Computed values

La1 P2 Pd2 (space group I4/mmm) / r2SCAN / unit-cell volume (Z = 2): 176.4 Å³
Ca8 N6 Sr1 (space group C2/m) / r2SCAN / unit-cell volume: 525.6 Å³ / number of formula units Z: 2
Ag2 In1 Mg1 (space group Fm-3m) / r2SCAN / unit-cell volume (16 atoms): 299.5 Å³
Ir1 P1 Rh1 (space group F-43m) / r2SCAN / unit-cell volume: 168.7 Å³ / number of atoms in the cell: 12 / volume per atom: 14.06 Å³
Pb1 Ru2 Th2 (space group Cmmm) / rev-vdW-DF2 / unit-cell volume (10 atoms): 238.2 Å³ / volume per atom: 23.82 Å³
Ba2N (space group R-3m) / SOGGA / unit-cell volume (hexagonal axes): 295.7 Å³ / number of formula units Z: 3
C1 N1 Sn2 Zr4 (space group P-3m1) / r2SCAN / unit-cell volume (Z = 1): 141.4 Å³
Al1 Au2 (space group C2/m) / HSE06 (remark: doubtful: it relaxed to a cell whose proportions differ from the given one's by over 8%) / unit-cell volume (Z = 4): 202.8 Å³
TeI4 (space group I41/amd) / r2SCAN+D4 / unit-cell volume (80 atoms): 3470 Å³
Bi1 F3 O2 Th1 (space group P2_1/m) / r2SCAN / unit-cell volume (14 atoms): 225.1 Å³
Cd1 Ni1 O3 (space group R-3) / r2SCAN+U / unit-cell volume (hexagonal axes): 325.8 Å³ / number of atoms in the cell: 30
As1 Mg3 Sb1 (space group C2/m) / r2SCAN+rVV10 / unit-cell volume (20 atoms): 520.0 Å³ / volume per atom: 26.00 Å³
As1 Ba6 Br4 Cl2 Sb1 (space group I4/mmm) / r2SCAN / unit-cell volume (28 atoms): 1176 Å³
Ce1 Li2 P2 (space group P-3m1) / r2SCAN / unit-cell volume (Z = 1): 99.35 Å³ / volume per atom: 19.87 Å³
Al3 B1 In1 P5 (space group Cm) / r2SCAN / unit-cell volume: 387.9 Å³ / number of atoms in the cell: 20
Bi2 Na3 Pu1 Te6 (space group C2/m) / r2SCAN+rVV10 / unit-cell volume: 777.4 Å³ / number of atoms in the cell: 24 / volume per atom: 32.39 Å³